CuRhVO6 (space group P-421m)
functional: r²SCAN
cell volume (Z = 2): 178.9 Å³

(NH4)2SrFe(CN)6·2H2O (space group C2/c)
functional: r2SCAN+rVV10
unit cell volume (120 atoms): 1294 Å³
volume per atom: 10.78 Å³

LiInBr2 (space group P4/mmm)
functional: PET-OMAD-S (machine-learned potential)
cell volume (Z = 3): 299.7 Å³
volume per atom: 24.98 Å³

NiPt2In6 (space group I4/mmm)
functional: r²SCAN
volume of the unit cell: 380.5 Å³
number of atoms in the cell: 18

TcBr4 (technetium tetrabromide) (space group P2/c)
functional: r2SCAN+rVV10
volume of the conventional unit cell (10 atoms): 287.5 Å³

Sr4BaS5 (space group I4/mmm)
functional: WC
conventional cell volume: 560.3 Å³
number of formula units Z: 2
volume per atom: 28.01 Å³

InSe (indium monoselenide) (space group I4/mcm)
functional: GGA-PBEsol
unit cell volume (16 atoms): 422.8 Å³
volume per atom: 26.42 Å³

Ga4SbN3 (space group P-43m)
functional: CHGNet 0.3.0 (machine-learned potential)
unit cell volume (8 atoms): 127.3 Å³
volume per atom: 15.91 Å³